Crystal	Symmetry	Functional	Result
LaInMgTeSe2	Pm	PET-OMAD-S (machine-learned potential)	unit-cell volume 380.1 Å³; number of formula units Z 2
monoclinic Zr$_{3}$Zn$_{4}$Ga$_{2}$	C2/m	DFT-r2SCAN	unit-cell volume (Z = 2) 306.9 Å³